{"formula": "Zn5CdSr3O9", "sg": "Cc", "xc": "a learned potential, harmonic, on a structure that the potential relaxed and DFT didn't", "ratio of the lowest phonon gap's upper edge to its lower (1 if there is no gap) by a learned potential": 1.05, "zero-point energy by a learned potential [meV per atom]": 54.0, "vibrational entropy at 298 K by a learned potential [J/(mol K)]": 443}
{"formula": "Rh3Ir", "sg": "Pm-3m", "xc": "GGA-PBEsol", "mean linear thermal expansion coefficient at 300 K [10⁻⁶/K]": 7.194, "mean Grüneisen parameter at 300 K": 2.341, "heat capacity at constant pressure at 300 K [J/(mol K)]": 98.84, "entropy at 298.15 K [J/(mol K)]": 126.92}
{"formula": "TaZr2C2N", "sg": "P-3m1", "xc": "GGA-PBEsol", "entropy at 298.15 K [J/(mol K)]": 110.04}
{"formula": "defect chalcopyrite Ga2CdTe4", "sg": "I-4", "xc": "PET-OMAD-S (machine-learned potential)", "mean linear thermal expansion coefficient at 300 K [10⁻⁶/K]": 9.857, "mean Grüneisen parameter at 300 K": 0.662, "heat capacity at constant pressure at 300 K [J/(mol K)]": 169.89, "entropy at 298.15 K [J/(mol K)]": 308.49}